Formula	Space group	Method	Remark	Total spin moment per formula unit [μB]
F6 Mg1 V2	#12	DFT (LDA)	not the ground state	6.00
Hf3Cr3Si3H2	Pmmn	DFT-r2SCAN	-	0.00